DFT results

When N7 Np2 Th2 in Fd3̄m, #227 is calculated with r²SCAN, the magnetization is 0.073 T.
When C₁₀H₈CoN₂O₆V₂ in P1̄, #2 is calculated with r2SCAN+rVV10, the DOS effective mass md* of the conduction band is 11 m_e, the conduction-band effective DOS at 300 K is 9.4e+20 cm⁻³, the energy separation to the next conduction band of the same spin is 0.05 eV, the effective mass of holes is 29 m_e, the density of states effective mass of holes is 12 m_e and the valence-band effective DOS at 300 K is 1e+21 cm⁻³.
We ran r²SCAN on Bi1 In1 Mg14 in P6̄m2, #187 and found that its density of states N(E) averaged over approximately EF ± 0.4 eV is 0.386 states/eV per atom.
We ran r2SCAN+rVV10 on the Te_Tm + Tm_Te antisite pair in Te3 Tm2 in Fddd, #70 (charge: 0) (remark: ends as another defect, in which an exchanged atom lies far from the site that it was given) and found that its site-exchange energy for two neighboring atoms is 7.10 eV.
When the (01-12) surface of Ti2Ru3As2 in R3m (ending in half a plane of Ru over 2 Ti and, on the other side, ending in half a plane of Ru over As) is calculated with r²SCAN, the surface energy averaged over both terminations is 2.09 J/m^2 and the average tensile surface stress (τ11 + τ22)/2 is 1.0 N/m.
When holes in Si in Ia-3 is calculated with r2SCAN+SOC (remark: The undoped crystal's own electrons and holes change the coefficient by 10 μV/K or more up to 10²⁰ per cm³ at 300 K, up to 10²⁰ at 600 K and up to 10²⁰ at 900 K, and the second set's often at heavier doping and lower temperature too. Those values, of which some even have their sign reversed, hang on the overlap, and on giving electrons and holes the same relaxation time. r2SCAN can close a real gap. HSE06 gives these bands no gap), the thermoelectric power (TEP) at 600 K with doping of 1e+18 per cubic centimetre is -4 μV K⁻¹, the thermoelectric power (TEP) at 600 K with doping of 1e+19 per cubic centimetre is 2 μV K⁻¹, the thermoelectric power (TEP) at 600 K with doping of 1e+20 per cubic centimetre is 53 μV K⁻¹ and the thermoelectric power (TEP) at 600 K with doping of 1e+21 per cubic centimetre is 57 μV K⁻¹.
We ran HSE03 on Ga1 Ge2 Ru3 in P6/mmm, #191 and found that its theoretical electronic band gap is 0.0 eV.
We ran r2SCAN+rVV10 on C4H10N12O8 in C2/c and found that its NN H–O separation is 0.98 Å, its NN H–N separation is 1.05 Å, its NN C–H separation is 1.09 Å, its NN O–N separation is 1.23 Å, its nearest-neighbour spacing d(N–N) is 1.27 Å and its NN C–N separation is 1.33 Å.